Simulation summary

Ru2AlP (P4/mmm)
functional: DFT (r2SCAN)
unscreened plasma energy of free electrons: 5.66 eV
least unscreened plasma energy over polarisations: 4.53 eV
lowest plasmon: 23.66 eV
sunlight absorbed by an opaque piece: 48 %
daylight through a 10 nm film: 31 %
width of hyperbolic range: 0.00 eV

LaCoNiAs2 (I-4m2), -3% uniaxial strain along [001], other dimensions held
functional: DFT (PBEsol)
lowest optical phonon at the zone centre (negative if imaginary): 22.35 cm⁻¹

Fe3Ir2Pd (P4/mmm)
functional: DFT (r2SCAN)
resistivity times mean free path along worst axis: 21.2 ×10⁻¹⁶ Ω m²

Al1 C2 Cs1 O1 S5 (P1, No. 1)
functional: SevenNet-0 (machine-learned potential)
bulk modulus: 22 GPa

La3Ni2O7 (Cmcm)
functional: hybrid DFT (HSE06)
remark: the magnetic order is undecided
net moment: 0.00 μB per atom

Ba2 Ga3 Pd4 Sn1 (P-4m2, No. 115)
functional: DFT (r2SCAN)
electrons per atom (filled shells, Ba 5p): 5.9
band centre from the Fermi level (filled shells, Ba 5p): -13.38 eV
electrons per atom (filled shells, Pd 4d): 9.4
band centre from the Fermi level (filled shells, Pd 4d): -3.14 eV
electrons per atom (filled shells, Ga 4s): 1.4
band centre from the Fermi level (filled shells, Ga 4s): -6.14 eV

NaCl-type ThP
functional: DFT (r2SCAN)
shear modulus: 58 GPa
Young's modulus: 150 GPa

Nb1 O8 V3 (P2/m, No. 10)
functional: hybrid DFT (HSE06)
remark: the magnetic order is undecided
net moment: 0.33 μB per atom

Ba5 La1 Si6 (Pnma, No. 62)
functional: DFT (r2SCAN)
elastic constant (C11): 54.0 GPa
elastic constant (C12): 22.2 GPa
elastic constant (C13): 18.6 GPa
elastic constant (C22): 82.1 GPa
elastic constant (C23): 23.0 GPa
elastic constant (C33): 59.7 GPa

Pd7 Te3 (C2/m, No. 12)
functional: DFT (r2SCAN)
energy of formation: -0.21 eV per atom

As1 Mg2 (I4/mmm, No. 139)
functional: DFT (r2SCAN)
absorption of a small sphere in water (400 to 700 nm): 8.6 μm²/μm³
absorption of a small sphere in water (700 to 1350 nm): 1.1 μm²/μm³

Co14 O43 Sr21 (P-1, No. 2)
functional: r²SCAN+U
electrons per atom (filled shells, Co 3d): 6.8
band centre from the valence band top (filled shells, Co 3d): -4.72 eV
electrons per atom (filled shells, O 2p): 5.2
band centre from the valence band top (filled shells, O 2p): -2.36 eV